When CoCuAl2 (P3m1) is calculated with GGA-PBEsol (remark: another spin order may be lower), the magnetic moment is 1.05 μB/formula unit.
We ran r²SCAN on Mg6As3P (Ia-3, no. 206) and found that its magnetic moment is 0.00 μB/formula unit.
When manganite (HMnO2) is calculated with WC, the magnetic moment is 0.00 μB/formula unit.
When Ir2Co (C2/m, no. 12) is calculated with PBEsol+SOC (remark: other calculations of this phase find no net moment), the magnetic moment is 1.75 μB/formula unit.
When C15b LaMgNi4 is calculated with BEEF-vdW, the magnetic moment is 0.00 μB/formula unit.
We ran PBE+U on CsRbCrO3 (Cmce, no. 64) and found that its magnetic moment is 0.00 μB/formula unit.
When BiCuMo3O12 (P21/c) is calculated with r²SCAN, the magnetic moment is 0.00 μB/formula unit.
When Y4Mn3Ga4Al (R3m) is calculated with r²SCAN, the magnetic moment is 0.00 μB/formula unit.
We ran r2SCAN+rVV10 on Cd3Te2Se (Cmc21) and found that its magnetic moment is 0.00 μB/formula unit.
We ran r2SCAN+rVV10 on HgCrTeO6 (C2/c, no. 15) and found that its magnetic moment is 0.00 μB/formula unit.
When Ta3MoN2 (P4mm, no. 99) is calculated with r²SCAN, the magnetic moment is 0.00 μB/formula unit.
We ran LDA on HfMn2Hg3 (P4/mmm) and found that its magnetic moment is 0.00 μB/formula unit.